rhodium aluminide (P4/mmm) | LAK | volume of the conventional unit cell: 27.17 Å³ | number of formula units Z: 1
In₅AlN₄P₂ (P3m1) | DFT (r2SCAN) | unit cell volume: 212.1 Å³ | number of formula units Z: 1
GaSnF₇ (R3̄) | r2SCAN+U+rVV10 | unit cell volume (hexagonal axes): 1986 Å³ | number of formula units Z: 18
nitratine (nitrate of soda) (R3̄c) | PBE+D3 | unit-cell volume (hexagonal axes): 373.1 Å³ | number of atoms in the cell: 30 | volume per atom: 12.44 Å³
MgNiRuSn (F4̄3m) | DFT (r2SCAN) | conventional cell volume (16 atoms): 238.6 Å³
MgCrRh₂ (P4/mmm) | hybrid DFT (HSE06) | volume of the unit cell: 57.23 Å³ | number of atoms in the cell: 4
Zr₂NbGe₂ (P4/mbm) | DFT (r2SCAN) | cell volume (10 atoms): 185.0 Å³
ZrSi₅C₆ (P3m1) | DFT (PBEsol) | unit cell volume: 134.6 Å³ | number of formula units Z: 1
Sn₃P₄ (P6₃/m) | DFT (PBE) | cell volume: 423.5 Å³ | number of atoms in the cell: 14
MnFeZn₄ (P4/mmm) | DFT (LDA) | unit cell volume (Z = 1): 73.48 Å³
MoGaB4 (Immm) | DFT (r2SCAN) | unit cell volume (12 atoms): 107.7 Å³
K₄Be₄AsP₃ (Imm2) | DFT (PBEsol) | cell volume V: 498.8 Å³ | number of formula units Z: 2
BaCoF5 (P21) | DFT (r2SCAN) | cell volume V: 184.8 Å³ | number of atoms in the cell: 14
Mn3Co3Si2 (P-4m2) | PET-OMat-S (machine-learned potential) | volume of the unit cell: 90.65 Å³ | number of formula units Z: 1
Zr₃Si₅C₄Ge₄ (Pm) | PET-OMAD-S (machine-learned potential) | unit cell volume: 236.9 Å³ | number of formula units Z: 1
WOCl4 (I4) | rev-vdW-DF2 | unit cell volume (12 atoms): 280.7 Å³
LuPd2CdSb2 (P-4m2) | DFT (r2SCAN) | volume of the conventional unit cell: 134.6 Å³ | number of formula units Z: 1
gallium orthovanadate (I4̄) | DFT (PBEsol) | cell volume (12 atoms): 244.8 Å³ | volume per atom: 20.40 Å³
CsCl-type caesium bromide (Pm3̄m) | DFT (PBE) | conventional cell volume: 84.28 Å³ | number of formula units Z: 1
Ba₆PdAg (R3̄) | DFT (r2SCAN) | cell volume V (hexagonal axes, Z = 3): 1290 Å³
AgAlSeS (I2₁2₁2₁) | PET-OMAD-S (machine-learned potential) | conventional cell volume: 356.4 Å³ | number of formula units Z: 4
CdZnSSe (P3m1) | DFT (r2SCAN) | cell volume: 192.4 Å³ | number of formula units Z: 2
Ru₄GeC₃ (R3m) | PET-MAD-S 1.6 (machine-learned potential) (remark: doubtful: it relaxed to a cell whose proportions differ from the given one's by over 8%) | unit cell volume (hexagonal axes): 313.4 Å³ | number of atoms in the cell: 24 | volume per atom: 13.06 Å³
Ga2Al2AsSb3 (R3m) | DFT (PBEsol) | cell volume (hexagonal axes, 24 atoms): 653.9 Å³ | volume per atom: 27.25 Å³